Simulation summary

Task: estimate the r²SCAN result for permingeatite (Cu3SbSe4) (+1% [001] uniaxial strain).
Answer: density of electronic states g(E) within roughly 0.2 eV on either side of the Fermi level 0.258 states/eV per atom, elastic strain energy 0.281 meV per atom and axial stress under uniaxial loading (tensile positive) 0.420 GPa

Q: What does r²SCAN give for Sb-121 Moessbauer spectrometry of trigonal Ca3Cu4Sb4 [P-3m1]?
A: The mean IS (vs. InSb) is 1.54 mm/s.

Task: estimate the r2SCAN+rVV10 result for monoclinic perrhenyl fluoride (ReO3F) [P2/c].
Answer: c_V(298 K) 0.355 J/(g K)

Q: What does HSE give for Na2Li2TiS2O2 [C2/m] (at 4 GPa)?
A: The computed E_g^dir is 1.130 eV and the median optical transition energy is 5.994 eV.

Q: What does HSE give for orthorhombic Ti3Mo2WGe2Si [Amm2]?
A: The mean atomic volume is 15.3 Å³ per atom.

Q: What does r2SCAN+U give for tetragonal FeCrTeO6 [P4_2nm]?
A: The computed band gap is 1.67 eV.

Task: estimate the r2SCAN+D3(BJ)-ATM result for the rhombohedral Ti3InS6(11-20) surface [R-3] (5.8 Å slab).
Answer: workfunction 4.62 eV

Q: What does r²SCAN give for tetragonal Zn2GeSiP4 [I-4]?
A: The in-plane (ab) electron effective mass is 0.81 m0 and the electron mass parallel to the c-axis is 0.38 m0.

Q: What does r2SCAN+U give for SrMgNiF6 [P-31c] (at 300 K)?
A: The phonon thermal conductivity in the a direction inside one 100 nm grain is 3.6 W m-1 K-1, the lattice thermal conductivity κ_L of an individual 100 nm crystallite along the b axis is 3.6 W m-1 K-1 and the intragrain lattice thermal conductivity along c for a grain size of 100 nm is 2.9 W m-1 K-1.

Q: What does DD-RSH-CAM give for a V_H center in monoclinic C8H20Cl4N2Pb [P2_1/c] (4e (0.48, 0.71, 0.28)) (remark: further charges may be stable; By its imaginary polar vibration the perfect crystal would distort at 0 K, and these numbers are for the undistorted form)?
A: The donor level (0/+) above E_v is 1.76 eV, the donor level (0/+) below E_c is 3.58 eV, the acceptor level (-/0) above E_v is 5.05 eV and the acceptor level (-/0) below E_c is 0.29 eV.

Task: estimate the r²SCAN result for trigonal LiYCd2Te4 [P3m1].
Answer: r2SCAN electronic dielectric constant 6.76

Q: What does r2SCAN+rVV10 give for Sn-119 Moessbauer spectrometry of monoclinic CsSnBrF2 [Cm]?
A: The tin isomer shift referenced to SnO2 or CaSnO3 is 3.48 mm/s, the Sn quadrupole splitting is 1.98 mm/s, the EFG tensor eigenvalue V_zz for Sn is -23.4 ×10²¹ V/m² and the η_Q(Sn) is 0.36.

Task: estimate the r²SCAN result for tetragonal Ti5WGa4 [P4/mmm].
Answer: net spin moment 0.10 Bohr magnetons per atom

Task: estimate the r²SCAN result for tetragonal Pd3Hg [I4/mmm].
Answer: computed band gap 0.00 eV

Task: estimate the r2SCAN shifted to the HSE06 gap result for orthorhombic La2Ga4O9 [Pbam].
Answer: refractive index in the long-wavelength limit 1.91, electronic dielectric constant 3.64, optical constant n at 589 nm 1.94, double refraction at long wavelengths 0.041, birefringence value (Δn) at λ = 589 nm 0.044 and Abbe coefficient 38

Q: What does r²SCAN give for tetragonal Sr2AlO3F [P4/nmm]?
A: The EFG tensor eigenvalue V_zz for Al is 1.25 ×10²¹ V/m², the η_Q(Al) is 0.00, the absolute value of the nuclear quadrupole coupling constant of aluminum is 4.43 MHz, the highest zero-field quadrupole resonance frequency of the Al nuclei is 1.33 MHz, the EFG tensor eigenvalue V_zz for F is -0.69 ×10²¹ V/m² and the η_Q(F) is 0.00.

Task: estimate the r²SCAN result for orthorhombic TaCo [Pnma].
Answer: largest local moment 0.98 μB, μ_0M_s 0.00 T, absolute DOS spin polarization at E_F 0.00 % and ferromagnetic stabilization energy relative to the lowest competing magnetic order -27 meV per magnetic atom

Q: What does PET-OMAD-S (machine-learned potential) give for SnGe2Si5 [Pmm2]?
A: The mean atomic volume is 22.2 Å³ per atom.

Q: What does r2SCAN+D4 give for tetragonal carbon disulfide (CS2) [P4_2/mnm]?
A: The mean atomic volume is 27.0 Å³ per atom.

Q: What does DFT-LDA give for LuSeF [P-6m2] (remark: doubtful: it includes the strain energy of another functional's geometry)?
A: The energy relative to the P4/nmm phase is 11.49 meV per atom.

Q: What does r2SCAN+rVV10 give for C8H5F3O2 [P21/c]?
A: The Bader partial charge averaged over C sites is 0.43 e, the Bader partial charge averaged over H sites is 0.21 e, the Bader partial charge averaged over O sites is -1.24 e and the Bader partial charge averaged over F sites is -0.68 e.

Task: estimate the r2SCAN, against HSE06's band edges result for a Si_i center in orthorhombic calcium orthogermanate (Ca2GeO4) [Pnma].
Answer: depth of the defect's deepest level from the nearer band edge 2.12 eV

Q: What does r2SCAN+rVV10 give for monoclinic RbTmBr4 [C2/c]?
A: The Rb 4p electron count per atom (filled states) is 6.0, the Rb 4p-band center vs. VBM (occupied states) is -9.14 eV, the Tm 5d electron count per atom (filled states) is 1.7, the Br 4p electron count per atom (filled states) is 5.5 and the Br 4p-band center vs. VBM (occupied states) is -1.18 eV.

Task: estimate the r2SCAN+U result for 4H-strontium manganite [P6_3/mmc].
Answer: electron DOS effective mass 4.7 m0, effective density of states in the conduction band at 300 K 2.6e+20 cm^-3, ΔE to next CB (same spin) 0.00 eV, effective mass of holes 1.7 m0, density of states effective mass of holes 1.6 m0 and valence-band effective DOS at 300 K 5.1e+19 cm^-3

Task: estimate the r²SCAN result for LaRh6Si3Sb [P-6m2].
Answer: unscreened plasma frequency 3.34 eV, Fermi velocity v_F (rms) 3.95 ×10⁵ m/s, bulk resistivity × electron mean free path 19.3 ×10⁻¹⁶ Ω m², min. plasma freq. 3.04 eV, maximum Drude plasma frequency 3.87 eV and resistivity–mean free path product along the best axis 14.1 ×10⁻¹⁶ Ω m²

Task: estimate the r2SCAN+U result for monoclinic CaYMo2O6 [Pm].
Answer: Curie–Weiss temperature -100 K

Task: estimate the r2SCAN shifted to the HSE06 gap result for monoclinic TlAlV2O8 [C2/m].
Answer: refractive index n_b at 589 nm 2.11, refractive index nearly perpendicular to (100) at a wavelength of 589 nm 2.16 and refractive index (589 nm, 7° from c) 2.24

Q: What does r2SCAN+U shifted to the HSE06 gap give for MnHP2O7 [P21/c]?
A: The refractive index in the long-wavelength limit is 1.70, the electronic dielectric constant is 2.90, the optical constant n at 589 nm is 1.73, the double refraction at long wavelengths is 0.110, the birefringence value (Δn) at λ = 589 nm is 0.130 and the Abbe coefficient is 31.

Q: What does r²SCAN give for tetragonal CoZnGe [P4_2/mmc]?
A: The N_3d(E_F) of Co in states/(eV·Co atom) is 0.93, the N_3d(E_F) of Zn in states/(eV·Zn atom) is 0.016, the N_4s(E_F) of Ge in states/(eV·Ge atom) is 0.049 and the N_4p(E_F) of Ge in states/(eV·Ge atom) is 0.48.

Q: What does r2SCAN with HSE06 band edges give for a Li_Mg center in orthorhombic magnesium chromate (MgCrO4) [Cmcm] (remark: further charges may be stable)?
A: The spectral width of the emission at T = 300 K (e⁻ capture, initial q = 0) is 0.51 eV.

Q: What does HSE give for tetragonal YCuSi [I4_1md]?
A: The computed band gap is 0.00 eV.

Q: What does r²SCAN give for V3W2Si3 [Ibam]?
A: The V 3d electron count per atom (filled states) is 4.0, the centroid of the occupied V 3d PDOS (E_F = 0) is -2.03 eV, the W 5d electron count per atom (filled states) is 5.2, the centroid of the occupied W 5d PDOS (E_F = 0) is -3.18 eV, the Si 3p electron count per atom (filled states) is 3.0 and the centroid of the occupied Si 3p PDOS (E_F = 0) is -4.35 eV.